DFT results

With rev-vdW-DF2, we obtain for Hf2SSe2SnTe3 in P1, no. 1 (remark: doubtful: it includes the strain energy of another functional's geometry) a Hf2SnSSe5–Hf2SnSTe5 mixing energy (Cm endmembers as reference) of 9.462 meV atom⁻¹.